Simulation summary

With EAM (force field), we obtain for CoCuAl3 [R3m] a unit cell volume (hexagonal axes, Z = 3) of 218.8 Å³.
With PET-OMat-S (machine-learned potential), we obtain for W2Te [C2/m] a unit cell volume (24 atoms) of 477.4 Å³.
Calculations on In2Al5GaSe4S4 [Cm] with rVV10 yield a unit cell volume of 801.0 Å³, a number of atoms in the cell of 32 and a volume per atom of 25.03 Å³.
Calculations on Pb2SnS2Te [P-3m1] with PET-OMAD-S (machine-learned potential) yield a unit cell volume (Z = 1) of 164.1 Å³.
Calculations on BaAg4Sn [F-43m] with DFT-r2SCAN yield a unit cell volume of 544.6 Å³ and a number of atoms in the cell of 24.
With r2SCAN+rVV10, we obtain for C2H2F5N3S [P21/c] a unit cell volume (52 atoms) of 567.3 Å³.
Calculations on Zn3ZrS5 [P31m] with r2SCAN+rVV10 yield a unit cell volume of 554.3 Å³ and a number of formula units Z of 3.
Calculations on RbPH2S4 [Fdd2] with r2SCAN+rVV10 yield a unit cell volume of 1512 Å³ and a number of formula units Z of 8.